At the DFT (r2SCAN) level, orthorhombic MgIr₂Zn₃ intermetallic [Cmmm] shows an optical dielectric constant (real part, 633 nm) of -1.1 and an absorptive part ε2 of the complex permittivity for 633 nm light of 17.
At the DFT (r2SCAN) level, hexagonal Hf₄C₂BiAs [P-6m2] shows a D(EF) of 0.39 per eV per atom.